compound	space group	theory	remark	result
Cs3Sn2I2Cl5	I4/mmm	r2SCAN+rVV10	-	unit cell volume (Z = 2) 908.2 Å³
β-AlNaO2	-	r²SCAN	-	unit cell volume (Z = 4) 196.3 Å³
Ti2TaNbNi2Al10	I4/mmm	r²SCAN	-	unit cell volume (32 atoms) 484.7 Å³
Ba2LaRuO6	R-3	RPBE	not the ground state	unit cell volume (hexagonal axes, 30 atoms) 491.7 Å³
orthorhombic RbCsO2	Imm2	MACE-MPA-0 (machine-learned potential)	-	unit cell volume 207.6 Å³; number of atoms in the cell 8
rock salt TiN	-	LDA	-	unit cell volume (Z = 4) 72.83 Å³
orthorhombic Al5Ru6Mo	Immm	r²SCAN	-	unit cell volume (24 atoms) 324.5 Å³
orthorhombic GaLaO3	-	r²SCAN	-	unit cell volume 237.3 Å³; number of formula units Z 4